| Formula | Symmetry | Method | Enthalpy of formation [eV/atom] |
|---|---|---|---|
| BaGaInS4 | P4/nbm | SevenNet-0 (machine-learned potential) | -1.11 |